First-principles data

Task: estimate the r²SCAN result for Ca3Ir(CN)3 in P6_3/m, No. 176.
Answer: energy above the convex hull 13 meV/atom, cohesion energy 5.81 eV per atom, density ρ 4.03 g cm⁻³ and formation energy with SOC -0.752 eV per atom

Q: What does r2SCAN+rVV10 give for HgFeCl14 in C2, No. 5?
A: The energy above the convex hull is 147 meV/atom, the cohesion energy is 1.92 eV per atom, the density ρ is 2.51 g cm⁻³ and the formation energy with SOC is -0.416 eV per atom.